Computed values

1T'-tantalum ditelluride
functional: r2SCAN+rVV10
unit cell volume: 480.6 Å³
number of formula units Z: 6
volume per atom: 26.70 Å³

trigonal Al2PSb (space group P3m1)
functional: GGA-PBEsol
unit cell volume (4 atoms): 98.35 Å³

V2Fe (space group I4/mmm)
functional: DFT-LDA
unit cell volume: 68.97 Å³
number of atoms in the cell: 6

rhombohedral Y2Au3Si (space group R-3m)
functional: r2SCAN+SOC
unit cell volume (hexagonal axes, Z = 3): 354.8 Å³
volume per atom: 19.71 Å³

chalcopyrite cadmium germanium arsenide (space group I-42d)
functional: GGA-PBE
unit cell volume: 420.2 Å³
number of formula units Z: 4

rhombohedral Sc4Rh2Pt (space group R-3m)
functional: r²SCAN
unit cell volume (hexagonal axes, Z = 3): 395.0 Å³
volume per atom: 18.81 Å³

trigonal Ba6Rh2Ag (space group P-31m)
functional: r2SCAN+rVV10
unit cell volume: 391.4 Å³
number of atoms in the cell: 9

rhombohedral Lu3InO6 (space group R3)
functional: HSE
unit cell volume (hexagonal axes, 30 atoms): 404.4 Å³

CrRh (space group P4/mmm)
functional: GGA-PBEsol
unit cell volume: 24.86 Å³
number of atoms in the cell: 2

monoclinic Pd6Cu (space group C2/m)
functional: SG4
unit cell volume (Z = 2): 197.7 Å³
volume per atom: 14.12 Å³

cubic RhSbSe (space group P213)
functional: r²SCAN
unit cell volume: 241.3 Å³
number of atoms in the cell: 12
volume per atom: 20.11 Å³

Ca3MgS2O2 (space group Cmmm)
functional: GGA-PBEsol
unit cell volume (Z = 2): 281.8 Å³

InN (space group R3m)
functional: r²SCAN
unit cell volume (hexagonal axes): 468.2 Å³
number of atoms in the cell: 30

trigonal hafnium ditelluride (HfTe2) (space group P-3m1)
functional: r2SCAN+rVV10
unit cell volume: 92.70 Å³
number of atoms in the cell: 3

orthorhombic LiCd2InTe2Se2 (space group Fmm2)
functional: PET-MAD-S 1.6+D3(BJ) (machine-learned potential)
unit cell volume: 960.2 Å³
number of atoms in the cell: 32

orthorhombic Sc6Rh5Ga (space group Immm)
functional: r²SCAN
unit cell volume (24 atoms): 406.3 Å³

orthorhombic MgSnO2 (space group Imma)
functional: SevenNet-0+D3(BJ) (machine-learned potential)
unit cell volume (16 atoms): 263.9 Å³
volume per atom: 16.49 Å³

monoclinic BaGeAs2O8 (space group C2/m)
functional: AM05
unit cell volume: 335.8 Å³
number of atoms in the cell: 24

monoclinic BiScSe3 (space group P21/m)
functional: r2SCAN+rVV10
unit cell volume (10 atoms): 273.9 Å³
volume per atom: 27.39 Å³

triclinic HgThSe4 (space group P-1)
functional: r2SCAN+rVV10
unit cell volume (24 atoms): 679.0 Å³
volume per atom: 28.29 Å³

trigonal CsGeO6Cl (space group P312)
functional: vdW-DF3-opt2
unit cell volume (Z = 1): 133.7 Å³

tetragonal LuCoGa5 (space group P4/mmm)
functional: mBEEF
unit cell volume: 114.2 Å³
number of formula units Z: 1

hexagonal tungsten trioxide (WO3) (space group P63)
functional: PET-MAD-S 1.6 (machine-learned potential)
unit cell volume: 96.16 Å³
number of atoms in the cell: 8

cubic Li2AgBi (space group F-43m)
functional: GGA-PBEsol
unit cell volume: 304.4 Å³
number of atoms in the cell: 16
volume per atom: 19.03 Å³

tetragonal RbNdTe4 (space group P4/nbm)
functional: r²SCAN
unit cell volume: 448.3 Å³
number of atoms in the cell: 12

hexagonal MgAgBi (space group P63mc)
functional: GGA-PBEsol
unit cell volume (Z = 2): 144.6 Å³

Pt4PdNi5 (space group P4/mmm)
functional: EAM (force field)
unit cell volume (10 atoms): 126.8 Å³

monoclinic Mg3Zn5O8 (space group Pm)
functional: rigid-ion Morse (force field)
unit cell volume: 188.7 Å³
number of formula units Z: 1

A15 trimolybdenum silicide
functional: BLYP
unit cell volume: 123.0 Å³
number of atoms in the cell: 8

trigonal Ga2HfS4 (space group P3m1)
functional: r2SCAN+rVV10
unit cell volume (7 atoms): 155.0 Å³

FeIBr (space group Cm)
functional: r2SCAN+U
unit cell volume (Z = 2): 184.3 Å³
volume per atom: 30.71 Å³

AlGaGe2S6 (space group P312)
functional: rev-vdW-DF2
unit cell volume: 205.5 Å³
number of formula units Z: 1